DFT results

[r2SCAN] Mn2FeGa3 (space group Cmce): highest magnetic moment on any atom = 3.40 Bohr magnetons, Js = 0.00 T, absolute spin polarisation at the Fermi level = 0.00 %, energy advantage of parallel spin alignment over the best alternative arrangement = -79 meV per magnetic atom
[r2SCAN + SOC] triclinic Sr2WN3 (space group No. 2) (remark: The undoped crystal's own electrons and holes change the coefficient by 10 μV/K or more up to 10¹⁹ per cm³ at 900 K, and the second set's often at heavier doping and lower temperature too. Those values, of which some even have their sign reversed, hang on the gap, and on giving electrons and holes the same relaxation time. r2SCAN usually makes a gap too narrow. HSE06 gives these bands a gap of 1.71 eV): largest principal value of the undoped σ/τ tensor at 600 K = 0.00025 ×10¹⁸ per Ω m s, largest principal value of the undoped σ/τ tensor at 900 K = 0.017 ×10¹⁸ per Ω m s, undoped σ/τ along the second-best conducting axis at 600 K = 0.00022 ×10¹⁸ per Ω m s, undoped σ/τ along the second-best conducting axis at 900 K = 0.014 ×10¹⁸ per Ω m s, σ3/τ (undoped, 600 K) = 0.00017 ×10¹⁸ per Ω m s, σ3/τ (undoped, 900 K) = 0.012 ×10¹⁸ per Ω m s
[SevenNet-l3i5 (machine-learned potential)] rhombohedral Pb2LaTaO6 (space group No. 148): ΔHf = -2.3 eV atom⁻¹
[HSE06 + SOC] monoclinic HgZnTe2 (space group No. 8): intrinsic carrier density at 600 K = 5.1e+15 cm⁻³, intrinsic carrier density at 900 K = 1.1e+17 cm⁻³
[r2SCAN+rVV10] orthorhombic Pd2B(010)/cubic RbHgF3(110) (remark: this method failed a lab check: work of separation): work of separation per unit area = 1.75 J/m2
[r2SCAN] tetragonal SrPdF4 (space group No. 140) (remark: By 300 K the gap moves by over half of itself, which is too much for a theory of second order): temperature coefficient of the valence band edge at room temperature (fixed lattice) = 1.13 meV/K, shift of the valence band top due to zero-point vibrations in a fixed cell = 401 meV, VB edge energy shift ΔEv at room temperature excluding lattice expansion = 610 meV
[r2SCAN+rVV10 shifted to the HSE06 gap] triclinic C18H14F4I2N2S2 (space group No. 2): RI at 589 nm (along a) = 1.59, principal refractive index at 589 nm (23° from b) = 1.98, RI at 589 nm (33° from the c axis) = 2.08
[r2SCAN+U] tetragonal Fe4O5 (space group No. 87): calculated smallest direct gap = 1.13 eV
[r2SCAN+rVV10] orthorhombic K2AgP (space group No. 63): phonon cut-off frequency ν_max = 328 cm^-1, maximum ωLO(Γ) = 328 cm^-1, mean vibrational frequency = 132 cm^-1, Debye characteristic temperature from the first moment of the phonon spectrum = 253 K, width of the largest phonon bandgap = 12 cm^-1, ZPE = 24.5 meV per atom
[r2SCAN] cubic PtSbSe (space group No. 198): λ = 0.49, relative contribution of the three lowest phonon branches to λ = 15 %, Tc = 0.88 K, anisotropic superconducting transition temperature = 1.0 K, Tc^McMillan = 1.0 K, Allen-Dynes superconducting critical temperature = 1.0 K
[r2SCAN+U] monoclinic CaCoP4O12 (space group No. 15) (remark: without LO-TO splitting): top zone-centre optical mode = 1325 cm^-1
[r2SCAN] orthorhombic CsCu5Se3 (space group No. 51): number of electrons in occupied 5p states per Cs atom = 6.0, Cs 5p-band center vs. VBM (occupied states) = -9.59 eV, number of electrons in occupied 3d states per Cu atom = 9.8, Cu 3d-band center vs. VBM (occupied states) = -2.79 eV, number of electrons in occupied 4p states per Se atom = 4.9, Se 4p-band center vs. VBM (occupied states) = -3.91 eV